According to r2SCAN+rVV10, monoclinic LaOI2 [C2/m] has a net moment per formula unit of 0.00 μB.